Crystal; Symmetry; Method; Remark; Most negative phonon frequency [cm⁻¹]; Highest phonon frequency ω_max [cm⁻¹]; Highest LO phonon frequency at Γ [cm⁻¹]
CsCuF₄; I4/mcm, #140; r2SCAN; has imaginary modes; -50; 711; 711
In2Te2S; I41md; r2SCAN+rVV10; has imaginary modes; -15; 352; 350